Simulation summary

r2SCAN+rVV10 run on CaTiBi3 [Pbcm] finished: number of 3d electrons per titanium atom in filled states = 2.9, centroid of the occupied Ti 3d PDOS (E_F = 0) = -1.47 eV, number of 6s electrons per bismuth atom in filled states = 1.8, centroid of the occupied Bi 6s PDOS (E_F = 0) = -10.76 eV, number of 6p electrons per bismuth atom in filled states = 3.7, centroid of the occupied Bi 6p PDOS (E_F = 0) = -2.35 eV
r2SCAN run on La2Ir9B6 [#191] finished: number of 2p electrons per boron atom in filled states = 2.5, centroid of the occupied B 2p PDOS (E_F = 0) = -5.05 eV
r2SCAN run on U2Nb3Ge4 [Pnma] finished: number of 4s electrons per germanium atom in filled states = 1.2, centroid of the occupied Ge 4s PDOS (E_F = 0) = -8.95 eV, number of 4p electrons per germanium atom in filled states = 2.7, centroid of the occupied Ge 4p PDOS (E_F = 0) = -3.01 eV
r2SCAN+U+rVV10 run on CoTcO4Br [#2] finished: number of 3d electrons per cobalt atom in filled states = 7.2, Co 3d-band center vs. VBM (occupied states) = -3.37 eV, number of 4d electrons per technetium atom in filled states = 4.2, Tc 4d-band center vs. VBM (occupied states) = -6.32 eV, number of 2p electrons per oxygen atom in filled states = 4.7, O 2p-band center vs. VBM (occupied states) = -4.17 eV
r2SCAN run on Cu4InAl [F-43m] finished: number of 3p electrons per aluminum atom in filled states = 2.4, centroid of the occupied Al 3p PDOS (E_F = 0) = -3.97 eV
r2SCAN run on LiCo6Ge6 [#191] finished: number of 3d electrons per cobalt atom in filled states = 8.0, centroid of the occupied Co 3d PDOS (E_F = 0) = -1.68 eV, number of 4s electrons per germanium atom in filled states = 1.4, centroid of the occupied Ge 4s PDOS (E_F = 0) = -9.02 eV, number of 4p electrons per germanium atom in filled states = 2.9, centroid of the occupied Ge 4p PDOS (E_F = 0) = -3.95 eV
r2SCAN run on Sc2Rh5Ga [#55] finished: number of 3d electrons per scandium atom in filled states = 1.8, centroid of the occupied Sc 3d PDOS (E_F = 0) = -2.47 eV, number of 4d electrons per rhodium atom in filled states = 8.3, centroid of the occupied Rh 4d PDOS (E_F = 0) = -2.37 eV, number of 4s electrons per gallium atom in filled states = 1.1, centroid of the occupied Ga 4s PDOS (E_F = 0) = -7.12 eV
r2SCAN run on Mg3Hf2 [#166] finished: number of 5d electrons per hafnium atom in filled states = 3.2, centroid of the occupied Hf 5d PDOS (E_F = 0) = -1.71 eV